Y2PtSn [P21/m] by r²SCAN => magnetic moment 0.00 μB per formula unit
Ba2PtGe3 [P6/mmm] by r²SCAN => total magnetic moment 0.00 μB per formula unit